Simulation summary

formula  space group  case  theory  result
TlSmMo2O8  P4/nnc  -  r2SCAN  vibrational frequency with the highest IR intensity 804 1/cm; IR intensity of the most intense mode 3065 km/mol; total IR intensity 9751 km/mol; highest polar longitudinal optical phonon frequency 927 1/cm
CuBe2BS4  I-42m  -  r²SCAN+rVV10  calculated derivative of the energy gap with respect to ln V -0.27 eV; hydrostatic pressure coefficient of E$_g$ 2.4 meV per GPa; calculated volume deformation potential of the minimum direct band gap 0.57 eV
ordered K$_{0.5}$Li$_{0.5}$HgCl$_3$  R$\bar{3}$, no. 148  -  r²SCAN + spin-orbit coupling  hole-band spin splitting 0.00 meV; VB spin-splitting coefficient α 0.00 eV Å; spin-orbit-induced spin splitting in the conduction band 0.00 meV; spin-splitting strength α in the conduction band 0.00 eV Å
yttrium hafnium nitride (Y$_5$HfN$_4$)  C2/m, no. 12  -  r2SCAN  bulk elastic modulus 116 GPa
LiBa2B5O10  P21/m  at 600 K  r2SCAN  κ$_L$ along a 2.0 W/(m·K); κ$_{ph}$ ∥ b 0.93 W/(m·K); lattice thermal conductivity along [001] 1.1 W/(m·K)
strontium silver germanide (Sr$_3$Ag$_4$Ge$_4$)  Immm, no. 71  neutral point defect V$_{Sr}$, Sr-rich growth conditions  r2SCAN  ΔE$_f$ 3.61 eV
magnesium telluride (MgTe)  R$\bar{3}$m, no. 166  -  r²SCAN+rVV10  avg. Bader charge (Mg) 1.61 e; avg. Bader charge (Te) -1.61 e
europium gold aluminum silicide (EuAu$_2$AlSi)  P4/nmm, no. 129  -  r2SCAN  avg. Bader charge (Eu) 1.43 e; avg. Bader charge (Au) -1.73 e; avg. Bader charge (Al) 1.66 e; avg. Bader charge (Si) 0.36 e